First-principles data

monoclinic Fe2CuLi3O6 in C2/m, No. 12 | r²SCAN+U | mean Bader charge (Li) 0.90 e | mean Bader charge (Cu) 1.36 e | mean Bader charge (Fe) 1.88 e | mean Bader charge (O) -1.31 e
monoclinic BaAgRbI4 in P21/m, No. 11 | r²SCAN+rVV10 | nearest neighbours (Ag–I) 2.77 Å | nearest neighbours (Ba–I) 3.43 Å | nearest neighbours (Rb–I) 3.58 Å
monoclinic Mo3W4 in C2/m, No. 12, (110) slab, 4.3 Å thick | HSEsol | calculated band gap 0.00 eV
tetragonal BiGa2As in I-42d, No. 122 | r²SCAN+rVV10 | field gradient's asymmetry (As) 0.00
rhombohedral NbFeMg2O6 in R3, No. 146 | r²SCAN+U | shear modulus 84.0 GPa | Young's modulus 217 GPa | Poisson ratio 0.29 | density 4.60 g/cm³ | hydrostatic bulk modulus 171 GPa | universal anisotropy index 0.27
cubic TaAlBa2O6 in Fm-3m, No. 225, negative charge carriers (e⁻) | HSE06 + spin-orbit coupling | Seebeck coefficient at 600 K (doping 1e+18 per cm³) -687 μV/K | Seebeck coefficient at 600 K (doping 1e+19 per cm³) -489 μV/K | Seebeck coefficient at 600 K (doping 1e+20 per cm³) -297 μV/K | Seebeck coefficient at 600 K (doping 1e+21 per cm³) -138 μV/K
CaPd2Au in R-3m | r2SCAN | absorption of a small sphere in water (400 to 700 nm) 20 μm²/μm³ | absorption of a small sphere in water (700 to 1350 nm) 4.6 μm²/μm³
amorphous Fe70Nb8P22 | r2SCAN (remark: a learned potential made the glass) | density 7.193 g/cm³ | mean coordination 12.147 | mean bond length 2.598 Å | formation energy -0.176 eV/atom
Rb2SeOF4 in Cmcm | r2SCAN | elastic constant (C44) 8.3 GPa | elastic constant (C55) 21.6 GPa | elastic constant (C66) 10.6 GPa
Ta4CrSi3 in I4/mcm, double counting: fixed, bands: r2scan, kelvin: 600 | r²SCAN+DMFT at 600 K with a fixed double counting | magnetic ions' share of the states at the poorer edge of the gap by DMFT, taken as 0 if there is no gap or a wide band sets it 0.00 %
monoclinic ZnCd3S3Se in Cm, No. 8, (010) slab, 4.1 Å thick | HISS | calculated band gap 3.81 eV
Mg4PdPt15 in P4/mmm | r2SCAN | plasma frequency 4.96 eV | rms Fermi velocity 4.03 ×10⁵ m/s | resistivity times mean free path 9.02 ×10⁻¹⁶ Ω m² | lowest plasma frequency 4.48 eV | highest plasma frequency 5.18 eV | resistivity times mean free path along best axis 8.17 ×10⁻¹⁶ Ω m²
rhombohedral Hf6AlN4 in R-3m, No. 166 | PBEsol | net moment 0.00 μB per atom
Cs3VO2S2 in Imm2 | HSE06 | calculated least direct gap 3.52 eV | calculated band gap with spin-orbit coupling 3.46 eV
triclinic As2OS2 in P-1, No. 2, orbitals: As O S | r²SCAN+rVV10 | exfoliation energy 21.2 meV/Å² | share of As s at the top of a free layer's filled states 12 % | share of As p at the top of a free layer's filled states 17 % | share of O s at the top of a free layer's filled states 0.00 % | share of O p at the top of a free layer's filled states 19 % | share of S s at the top of a free layer's filled states 0.00 %
CoAl3O6 in R3 | r²SCAN+U | highest phonon frequency 844 cm-1 | highest longitudinal phonon frequency at gamma 844 cm-1 | mean phonon frequency 494 cm-1 | Debye temperature of the mean phonon frequency 949 K | widest phonon gap 0 cm-1 | zero point energy 92.0 meV/atom